KP (P212121); DFT-r2SCAN; electronic permittivity behind the polarons: 5.69; static permittivity behind the polarons: 9.6; mean energy of the longitudinal polar phonons: 19 meV